## AsS (space group Pbcn), self-trapped electron
r²SCAN+rVV10 results
remark: no self-trapped carrier was found
trapping energy: 0.00 eV

## Ba4LuSbO8 (space group Cmmm)
DFT (r2SCAN) results
field gradient Vzz (Lu): -15.3 ×10²¹ V/m²
field gradient's asymmetry (Lu): 0.18
quadrupole coupling size (Lu): 1288 MHz
highest NQR line (Lu): 275 MHz
field gradient Vzz (Sb): 0.72 ×10²¹ V/m²
field gradient's asymmetry (Sb): 0.87